DFT results

formula; space group; functional; result
ThRhH3; Pm-3m, no. 221; r²SCAN; net moment per formula unit 0.00 μB
Sr2HfGeO6; Fm-3m; r²SCAN; net magnetic moment 0.00 μB per formula unit